We ran MACE-MPA-0 (machine-learned potential) on rhombohedral WAl6O12 (R-3) and found that its cell volume (hexagonal axes, Z = 3) is 532.4 Å³ and its volume per atom is 9.340 Å³. When YMgAl (Imma) is calculated with r²SCAN, the conventional cell volume is 272.3 Å³ and the number of atoms in the cell is 12. When monoclinic NbZrPbSrO6 (P2/m) is calculated with PBE, the cell volume (10 atoms) is 140.9 Å³. When rhombohedral zinc monoselenide (R3m) is calculated with r2SCAN+D4, the unit cell volume (hexagonal axes) is 674.8 Å³ and the number of atoms in the cell is 30.